Calculated properties

- glassy Si0.6Al0.25B0.15O0.863N0.625: r²SCAN+rVV10 (remark: a learned potential made the glass) high-frequency dielectric constant 3.08, ε(0) 6.64
- glassy Si0.53Mg0.47O0.749N0.521: r²SCAN+rVV10 (remark: a learned potential made the glass) high-frequency dielectric constant 3.17, ε(0) 8.85
- glassy 67Nb2O5·33La2O3: r²SCAN+rVV10 (remark: a learned potential made the glass) high-frequency dielectric constant 4.40, ε(0) 24.0
- glassy La0.54Y0.24Al0.22O0.766N0.49: r²SCAN+rVV10 (remark: a learned potential made the glass) high-frequency dielectric constant 5.07, ε(0) 24.0
- glassy As23Sb34Se43: r²SCAN+rVV10 (remark: a learned potential made the glass) high-frequency dielectric constant 12.8, ε(0) 26.7
- amorphous Hf84Zr16 oxide: r²SCAN+rVV10 (remark: a learned potential made the glass) high-frequency dielectric constant 4.46, ε(0) 22.0
- amorphous C51Si31H18 at 2.512 g/cm³: r²SCAN+rVV10 (remark: a learned potential made the glass) high-frequency dielectric constant 6.99, ε(0) 9.71
- glassy 44.4TiO2·38.6GeO2·17Ta2O5: r²SCAN+rVV10 (remark: a learned potential made the glass) high-frequency dielectric constant 3.89, ε(0) 14.6
- glassy Si54N46 (mass density 2.725 g cm⁻³): r²SCAN+rVV10 (remark: a learned potential made the glass) high-frequency dielectric constant 6.89, ε(0) 11.0
- glassy 42.6Al2O3·45SiO2·12.4Na2O: r²SCAN+rVV10 (remark: a learned potential made the glass) high-frequency dielectric constant 2.43, ε(0) 6.45
- glassy Si0.75Zr0.25O0.687N0.875: r²SCAN+rVV10 (remark: a learned potential made the glass) high-frequency dielectric constant 4.03, ε(0) 10.5
- glassy 58.7In2O3·41.3MgO: r²SCAN+rVV10 (remark: a learned potential made the glass) high-frequency dielectric constant 4.21, ε(0) 14.3
- glassy 67.7SiO2·26.5TiO2·5.8Al2O3: r²SCAN+rVV10 (remark: a learned potential made the glass) high-frequency dielectric constant 2.63, ε(0) 5.79
- glassy 82.7HfO2·12.6BaO·4.7Al2O3: r²SCAN+rVV10 (remark: a learned potential made the glass) high-frequency dielectric constant 4.01, ε(0) 17.3
- amorphous Sn62Ga20Hf10Si8 oxide: r²SCAN+rVV10 (remark: a learned potential made the glass) high-frequency dielectric constant 3.98, ε(0) 15.2